Computed values

We ran GGA-PBEsol on Ti3TaMn4 in Fmmm and found that its volume of the unit cell (Z = 8) is 832.9 Å³ and its volume per atom is 13.01 Å³.